{"formula": "Hf3N7V4", "sg": "C2/m", "case": "in the unit cell of Hf3Nb4N7", "xc": "PBEsol+DMFT", "electronic specific-heat coefficient γ [mJ/(mol K²)]": 8.48}
{"formula": "NTaV2", "sg": "C2/m", "case": "(001) surface, 5.6 Å thick", "xc": "PBEsol+DMFT", "electronic specific-heat coefficient γ [mJ/(mol K²)]": 29.528}
{"formula": "CN3Ta3Ti", "sg": "P4mm", "xc": "PBEsol+DMFT", "electronic specific-heat coefficient γ [mJ/(mol K²)]": 7.352}
{"formula": "Co4Ni", "sg": "Immm", "case": "+2.4% isotropic strain within the (100) plane", "xc": "PBEsol+DMFT", "electronic specific-heat coefficient γ [mJ/(mol K²)]": 93.15}
{"formula": "FeTa4V", "sg": "C2/m", "xc": "PBEsol+DMFT", "electronic specific-heat coefficient γ [mJ/(mol K²)]": 15.036}
{"formula": "Zr2Co2Ag", "sg": "Immm", "case": "+1.5% biaxial strain in the (001) plane", "xc": "PBEsol+DMFT", "electronic specific-heat coefficient γ [mJ/(mol K²)]": 14.860}
{"formula": "B2Ru", "sg": "Pmmn", "case": "(110) surface, 4.9 Å thick", "xc": "PBEsol+DMFT", "electronic specific-heat coefficient γ [mJ/(mol K²)]": 3.270}
{"formula": "O8RuW3", "sg": "Immm", "xc": "PBEsol+DMFT", "electronic specific-heat coefficient γ [mJ/(mol K²)]": 17.41}
{"formula": "Ag4CoCu3", "sg": "Pm", "xc": "PBEsol+DMFT", "electronic specific-heat coefficient γ [mJ/(mol K²)]": 50.408}
{"formula": "Fe2Ga4Sc", "sg": "I4/mmm", "case": "pressure: 8 GPa", "xc": "PBEsol+DMFT", "electronic specific-heat coefficient γ [mJ/(mol K²)]": 87.08}
{"formula": "Ni2Se3", "sg": "R-3c", "xc": "PBEsol+DMFT", "electronic specific-heat coefficient γ [mJ/(mol K²)]": 8.120}
{"formula": "VMnGa", "sg": "I4mm", "xc": "PBEsol+DMFT", "electronic specific-heat coefficient γ [mJ/(mol K²)]": 14.487}
{"formula": "Au3Mo4O12", "sg": "Im-3", "case": "in the unit cell of Mo4Cu3O12", "xc": "PBEsol+DMFT", "electronic specific-heat coefficient γ [mJ/(mol K²)]": 19.72}
{"formula": "Co2Si", "sg": "Fm-3m", "xc": "PBEsol+DMFT", "electronic specific-heat coefficient γ [mJ/(mol K²)]": 17.223}
{"formula": "CuHfMo", "sg": "P4/nmm", "xc": "PBEsol+DMFT", "electronic specific-heat coefficient γ [mJ/(mol K²)]": 3.372}
{"formula": "Ge2MoSi4Ta2", "sg": "C2", "case": "pressure: 12 GPa", "xc": "PBEsol+DMFT", "electronic specific-heat coefficient γ [mJ/(mol K²)]": 6.390}
{"formula": "Ga2O7V2", "sg": "C2/m", "xc": "PBEsol+DMFT", "electronic specific-heat coefficient γ [mJ/(mol K²)]": 43.15}
{"formula": "PtRh2Cu", "sg": "Cmmm", "xc": "PBEsol+DMFT", "electronic specific-heat coefficient γ [mJ/(mol K²)]": 17.944}
{"formula": "WC-type BRu", "xc": "PBEsol+DMFT", "electronic specific-heat coefficient γ [mJ/(mol K²)]": 1.390}
{"formula": "Ga3NiPt2Y3", "sg": "P-62m", "xc": "PBEsol+DMFT", "electronic specific-heat coefficient γ [mJ/(mol K²)]": 16.317}
{"formula": "Co5Ni3", "sg": "Cmmm", "case": "+2.25% uniaxial deformation along [100]", "xc": "PBEsol+DMFT", "electronic specific-heat coefficient γ [mJ/(mol K²)]": 166.96}
{"formula": "AlCoCu2Pt2", "sg": "Fmm2", "xc": "PBEsol+DMFT", "electronic specific-heat coefficient γ [mJ/(mol K²)]": 29.406}
{"formula": "Ge2Ta2Ti", "sg": "P4/mbm", "xc": "PBEsol+DMFT", "electronic specific-heat coefficient γ [mJ/(mol K²)]": 3.670}
{"formula": "Co4CuPt5", "sg": "P4/mmm", "case": "+2% isotropic strain within the (001) plane", "xc": "PBEsol+DMFT", "electronic specific-heat coefficient γ [mJ/(mol K²)]": 192.3}
{"formula": "CoSi2TaTi", "sg": "I-4m2", "xc": "PBEsol+DMFT", "electronic specific-heat coefficient γ [mJ/(mol K²)]": 31.020}
{"formula": "Al2CoNi", "sg": "I4/mmm", "xc": "PBEsol+DMFT", "electronic specific-heat coefficient γ [mJ/(mol K²)]": 7.916}
{"formula": "Ni7W", "sg": "P-6m2", "case": "[1-100] axis strained by +3%, remaining dimensions unchanged", "xc": "PBEsol+DMFT", "electronic specific-heat coefficient γ [mJ/(mol K²)]": 22.960}
{"formula": "NiPTi2", "sg": "P21/m", "xc": "PBEsol+DMFT", "electronic specific-heat coefficient γ [mJ/(mol K²)]": 7.480}
{"formula": "Ta3V", "sg": "P2/m", "xc": "PBEsol+DMFT", "electronic specific-heat coefficient γ [mJ/(mol K²)]": 17.792}
{"formula": "CuPt2Rh", "sg": "Pmmm", "xc": "PBEsol+DMFT", "electronic specific-heat coefficient γ [mJ/(mol K²)]": 13.408}
{"formula": "CoMnSiV", "sg": "F-43m", "xc": "PBEsol+DMFT", "electronic specific-heat coefficient γ [mJ/(mol K²)]": 20.904}
{"formula": "Se6TiWZr", "sg": "Cm", "xc": "PBEsol+DMFT", "electronic specific-heat coefficient γ [mJ/(mol K²)]": 12.312}